When the (40-1) surface of NiV2S4 [C2/m] (ending in S over V) is calculated with r²SCAN, the outward displacement of the outermost S atoms relative to the slab centre is 0.01 angstrom.
We ran r²SCAN on Mo₅W₆Ta [Immm] (remark: metallic, and in good metals electrons carry most of the heat) and found that its ratio of bulk modulus to shear modulus is 2.07, its speed of longitudinal sound waves is 5.59 km s⁻¹, its shear wave velocity is 3.03 km s⁻¹, its average sound velocity is 3.38 km s⁻¹, its Debye temperature is 400 K and its minimum lattice thermal conductivity κ_min is 1.0 W/m-K.
We ran r²SCAN on InIr₂Sr₂ [C2/c] and found that its distance between nearest iridium atoms is 2.48 angstrom, its shortest Ir–In distance is 2.75 angstrom and its shortest Sr–Ir distance is 3.13 angstrom.
We ran r²SCAN on Bi₂CaO₄ [C2/m] and found that its avg. Bader charge (Ca) is 1.59 e, its avg. Bader charge (Bi) is 1.82 e and its avg. Bader charge (O) is -1.31 e.